zinc-blende GaAs (space group F-43m) by PBE+D3 -> cell volume 186.8 Å³, number of atoms in the cell 8, volume per atom 23.35 Å³
Li3Mn3O10Ti2 (space group P-1) by r2SCAN+U -> cell volume 187.7 Å³, number of atoms in the cell 18
AsSn (space group I4/mmm) by PBE -> cell volume 97.91 Å³, number of atoms in the cell 4
moschelite (HgI) (space group I4/mmm) by LDA -> cell volume 258.3 Å³, number of atoms in the cell 8
cubic antiperovskite HNa3Te by PBEsol -> cell volume 103.7 Å³, number of formula units Z 1
O16W7 (space group Imm2) by r2SCAN+U -> cell volume (46 atoms) 553.8 Å³
AgRu (space group Pm-3m) by mBEEF -> cell volume 30.11 Å³, number of atoms in the cell 2
AsCaZn (space group C2/m) by N12 -> cell volume 261.6 Å³, number of formula units Z 4
FeHMn4 (space group I4/m) by r2SCAN -> cell volume (Z = 2) 137.9 Å³, volume per atom 11.49 Å³
PbTe2Zn (space group P3m1) by optB88-vdW -> cell volume 152.7 Å³, number of formula units Z 1
CaLaO6V2 (space group P2_1) by r2SCAN+U -> cell volume (20 atoms) 229.8 Å³
As2Ca4Sb (space group I-42d) by r2SCAN+rVV10 -> cell volume (28 atoms) 746.8 Å³, volume per atom 26.67 Å³